Task: estimate the r²SCAN result for Pr15SbI16O80 [C2].
Answer: unit cell volume (Z = 2) 3326 Å³

Q: What does PET-OMAD-S+D3(BJ) (machine-learned potential) give for 4H-SnS2 [P63mc]?
A: The unit cell volume (6 atoms) is 126.7 Å³ and the volume per atom is 21.11 Å³.

Q: What does r²SCAN give for Si<sub>7</sub>C [No. 215]?
A: The unit cell volume is 138.1 Å³ and the number of atoms in the cell is 8.

Task: estimate the rVV10 result for 2H-NbSe<sub>2</sub> [No. 194] (remark: doubtful: a label or description may not fit the structure that was computed).
Answer: unit cell volume 138.2 Å³, number of formula units Z 2 and volume per atom 23.04 Å³

Task: estimate the r²SCAN result for hexagonal FeGe.
Answer: unit cell volume (Z = 3) 88.26 Å³

Task: estimate the SOGGA result for TiTaHfRu<sub>3</sub> [No. 156].
Answer: unit cell volume 91.47 Å³ and number of atoms in the cell 6

Q: What does r2SCAN+rVV10 give for CuTe [Cmcm]?
A: The unit cell volume (8 atoms) is 189.0 Å³.

Task: estimate the GGA-PBE result for InGa3O6 [Cm].
Answer: unit cell volume 238.4 Å³ and number of atoms in the cell 20

Q: What does DFT-LDA give for MgGe<sub>2</sub>SnS<sub>5</sub> [No. 156]?
A: The unit cell volume is 174.5 Å³, the number of atoms in the cell is 9 and the volume per atom is 19.39 Å³.

Q: What does r2SCAN+rVV10 give for Ta<sub>2</sub>NiO<sub>4</sub>Se<sub>2</sub> [No. 14]?
A: The unit cell volume is 524.5 Å³, the number of atoms in the cell is 36 and the volume per atom is 14.57 Å³.

Q: What does r²SCAN give for La<sub>2</sub>AlTe [No. 166]?
A: The unit cell volume (hexagonal axes, 12 atoms) is 405.2 Å³ and the volume per atom is 33.77 Å³.

Q: What does MACE-MPA-0 (machine-learned potential) give for Zn<sub>3</sub>As<sub>2</sub> [No. 164]?
A: The unit cell volume is 95.41 Å³ and the number of formula units Z is 1.

Task: estimate the r²SCAN result for MgLa3O [Pmmm].
Answer: unit cell volume 137.6 Å³ and number of formula units Z 1

Q: What does GGA-PBEsol give for Au<sub>2</sub>CuAs [No. 123]?
A: The unit cell volume is 64.50 Å³ and the number of atoms in the cell is 4.

Q: What does DFT-LDA give for Si<sub>4</sub>Ge<sub>3</sub>C [No. 215]?
A: The unit cell volume is 139.2 Å³ and the number of formula units Z is 1.

Q: What does SevenNet-0 (machine-learned potential) give for Y<sub>3</sub>NiZn<sub>2</sub>Al<sub>3</sub> [No. 189]?
A: The unit cell volume (Z = 1) is 176.1 Å³.

Task: estimate the r2SCAN+rVV10 result for BiCdSe<sub>2</sub>Br [No. 62].
Answer: unit cell volume (20 atoms) 541.2 Å³

Task: estimate the MACE-MPA-0 (machine-learned potential) result for HfTi5N6 [P-6m2].
Answer: unit cell volume 118.1 Å³ and number of formula units Z 1

Q: What does DFT-LDA give for cuprite Cu<sub>2</sub>O?
A: The unit cell volume is 74.27 Å³ and the number of atoms in the cell is 6.

Q: What does r²SCAN give for Y2In3 [Cmce]?
A: The unit cell volume (20 atoms) is 538.2 Å³ and the volume per atom is 26.91 Å³.

Q: What does PET-OMat-S (machine-learned potential) give for NbMo<sub>5</sub> [No. 12]?
A: The unit cell volume is 194.1 Å³ and the number of atoms in the cell is 12.

Task: estimate the DFT-LDA result for Li<sub>3</sub>As [No. 225].
Answer: unit cell volume (16 atoms) 218.0 Å³ and volume per atom 13.63 Å³

Task: estimate the PET-OMat-S (machine-learned potential) result for SiO<sub>2</sub> [No. 141].
Answer: unit cell volume (12 atoms) 105.8 Å³

Task: estimate the PET-OMat-S (machine-learned potential) result for CoNi<sub>2</sub>Fe [No. 123].
Answer: unit cell volume (Z = 1) 44.00 Å³

Q: What does HSE give for CaBeO2 [I-42d]?
A: The unit cell volume (Z = 4) is 161.9 Å³ and the volume per atom is 10.12 Å³.

Task: estimate the DFT-LDA result for Sn<sub>2</sub>Si<sub>3</sub> [No. 166].
Answer: unit cell volume (hexagonal axes, 30 atoms) 731.8 Å³

Q: What does GGA-PBEsol give for ZrNb3C4 [Pm-3m]?
A: The unit cell volume (Z = 1) is 91.05 Å³.

Q: What does PET-OMAD-S (machine-learned potential) give for Cu<sub>2</sub>SnS<sub>3</sub> [No. 9]?
A: The unit cell volume is 468.4 Å³, the number of atoms in the cell is 24 and the volume per atom is 19.52 Å³.

Q: What does MACE-MPA-0 (machine-learned potential) give for MgIr<sub>4</sub>Zn<sub>2</sub>Ga [No. 123]?
A: The unit cell volume (8 atoms) is 113.7 Å³.

Task: estimate the GGA-PBEsol result for L12 Ag<sub>3</sub>Au [No. 221].
Answer: unit cell volume 66.67 Å³ and number of formula units Z 1

Q: What does r²SCAN give for Ba<sub>3</sub>CaRu<sub>2</sub>O<sub>9</sub> [No. 164]?
A: The unit cell volume is 207.3 Å³ and the number of formula units Z is 1.

Q: What does r2SCAN0 give for cubic Laves phase CeAl<sub>2</sub>?
A: The unit cell volume is 527.0 Å³ and the number of atoms in the cell is 24.